Task: estimate the r2SCAN result for BeMgCd2Te4 [P-42m] (+1.6% (001) biaxial strain).
Answer: frequency of the lowest Γ-point optical mode (negative values denote imaginary frequencies) 40.06 cm-1, mean high-frequency relative permittivity 6.728 and long-wavelength refractive index n_∞ averaged over polarisation directions 2.594